{"compound": "rhombohedral HgZn4S3Te2", "space_group": "R3m, no. 160", "method": "PBEsol", "unit cell volume (hexagonal axes) [Å³]": 716.4, "number of formula units Z": 3}
{"compound": "tetragonal Ti2TaIr", "space_group": "P42/mmc, no. 131", "method": "PBEsol", "unit cell volume (8 atoms) [Å³]": 125.8}
{"compound": "cubic Sr2HfGeO6", "space_group": "Fm-3m, no. 225", "method": "MACE-MPA-0 (machine-learned potential)", "unit cell volume [Å³]": 504.4, "number of formula units Z": 4}
{"compound": "orthorhombic Ta11Mn", "space_group": "Cmmm, no. 65", "method": "N12", "unit cell volume [Å³]": 409.7, "number of formula units Z": 2}
{"compound": "cubic Mg6Ga2N", "space_group": "Fm-3m, no. 225", "method": "HSEsol+SOC", "unit cell volume (36 atoms) [Å³]": 627.0}
{"compound": "tetragonal ScTiNi4Al2", "space_group": "P4/mmm, no. 123", "method": "PET-OMat-S (machine-learned potential)", "unit cell volume (Z = 1) [Å³]": 106.4}
{"compound": "orthorhombic RbKS", "space_group": "Pnma, no. 62", "method": "MACE-MPA-0 (machine-learned potential)", "unit cell volume (Z = 4) [Å³]": 398.5}
{"compound": "B7N5Sb2", "space_group": "I-4m2", "method": "r2SCAN", "unit cell volume (Z = 2) [Å³]": 261.7, "volume per atom [Å³]": 9.348}
{"compound": "Rb2LiAuH6", "space_group": "I4/mmm", "method": "HSE06", "unit cell volume (Z = 2) [Å³]": 330.0}
{"compound": "Heusler HfPd2Sn", "space_group": "Fm-3m", "method": "PBEsol", "unit cell volume (16 atoms) [Å³]": 277.3, "volume per atom [Å³]": 17.33}
{"compound": "hexagonal LaNiSb", "space_group": "P63/mmc, no. 194", "method": "PBEsol", "unit cell volume [Å³]": 275.5, "number of atoms in the cell": 12, "volume per atom [Å³]": 22.96}
{"compound": "orthorhombic Ga2AsCl", "space_group": "Pmn21, no. 31", "method": "PBEsol", "remark": "doubtful: the cell's symmetry or starting geometry may have kept it from a lower structure", "unit cell volume [Å³]": 167.8, "number of formula units Z": 2}
{"compound": "monoclinic CsBr2", "space_group": "C2/m, no. 12", "method": "r2SCAN", "unit cell volume [Å³]": 542.9, "number of atoms in the cell": 12}
{"compound": "Rb3HCl2", "space_group": "P-3m1", "method": "PET-MAD-S 1.6+D3(BJ) (machine-learned potential)", "unit cell volume [Å³]": 194.4, "number of formula units Z": 1, "volume per atom [Å³]": 32.40}
{"compound": "BaCa", "space_group": "Fd-3m", "method": "PET-OMat-S (machine-learned potential)", "unit cell volume [Å³]": 816.6, "number of atoms in the cell": 16}
{"compound": "orthorhombic La2ZnNiO5", "space_group": "Ima2, no. 46", "method": "r2SCAN+U", "unit cell volume [Å³]": 492.8, "number of formula units Z": 4}